DFT results

Formula; Space group; Method; Absorption cross section per unit volume of a small sphere in water from 400 to 700 nm [μm²/μm³]; Absorption cross section per unit volume of a small sphere in water from 700 to 1350 nm [μm²/μm³]
Hg₂UF₆; P-31m, no. 162; r2SCAN+rVV10; 4.5; 24